First-principles data

Na₂TlFeO₄ (P2/m, No. 10)
functional: MACE-MPA-0 (machine-learned potential)
bulk modulus K: 91 GPa

brownmillerite Sr₂In₂O₅ (Ima2, No. 46), strontium-on-indium antisite (Sr_In), site 4b at 0.25 0.56 0.03, in the growth that favours it most
functional: r2SCAN with HSE06 band edges
remark: further charges may be stable
energy of formation for net charge +1 with the electron chemical potential at the VBM: 2.04 eV
energy of formation for net charge 0 with the electron chemical potential at the VBM: 1.26 eV
energy of formation for net charge -1 with the electron chemical potential at the VBM: 1.90 eV

TaGeP (P4/nmm, No. 129)
functional: HSE06
lowest zone-centre optic mode frequency (negative when imaginary): 84.66 cm⁻¹

GaN, Feᵢ diffusion, charge state +1, unpaired electrons: 3
functional: HSE06
remark: In earlier runs, with structures that HSE06 relaxed itself, its barrier was 0.96 eV, so r2SCAN's may not suit this or the later methods; this method missed its lab check
migration barrier in the (0 0 1) plane: 0.80 eV

Sc₃Ir₂Cu (P4/mmm, No. 123)
functional: r2SCAN
formation energy from the elements: -0.85 eV/atom

ZrSiS (001)/SrRuO₃ (101) junction
functional: r2SCAN+rVV10
work of separation per unit area: 0.977 J m-2
d_min (film–substrate): 2.41 angstrom
contact potential difference (CPD): 0.0384 eV

VCoRuIr (Pmmm, No. 47)
functional: r2SCAN with spin–orbit coupling
MCA constant: 0.58 MJ/m³
E_MAE: 0.19 meV per magnetic atom

Mg₂NiIn (P4/mmm, No. 123)
functional: r2SCAN
ratio of absorption cross-section to particle volume for a small sphere suspended in water at wavelengths of 400 to 700 nm: 12 μm²/μm³
ratio of absorption cross-section to particle volume for a small sphere suspended in water at wavelengths of 700 to 1350 nm: 3.0 μm²/μm³